First-principles data

We ran r2SCAN+D4 on triclinic Ra2P2PoS5 in P-1 and found that its conventional cell volume is 583.8 Å³ and its number of atoms in the cell is 20.
We ran LDA on trigonal LiBiCl6 in P312 and found that its conventional cell volume is 179.0 Å³, its number of formula units Z is 1 and its volume per atom is 22.37 Å³.
When cubic MgTiIrZn in F-43m is calculated with LDA, the conventional cell volume (Z = 4) is 231.2 Å³.
We ran r2SCAN on monoclinic KLiV2O6 in C2/c and found that its conventional cell volume is 553.6 Å³, its number of formula units Z is 4 and its volume per atom is 13.84 Å³.
We ran EAM (force field) on hexagonal Mo in P6/mmm (remark: doubtful: it relaxed to a cell whose proportions differ from the given one's by over 8%) and found that its conventional cell volume (3 atoms) is 50.81 Å³.
We ran r2SCAN on Pd5PtSnSi2 in P212121 and found that its conventional cell volume is 555.5 Å³ and its number of formula units Z is 4.
We ran HSE06 on rhombohedral Sc2SbAsO6 in R3m and found that its conventional cell volume (hexagonal axes, 30 atoms) is 441.2 Å³.
When cubic TiIrPdCu in F-43m is calculated with optB86b-vdW, the conventional cell volume (16 atoms) is 224.4 Å³ and the volume per atom is 14.03 Å³.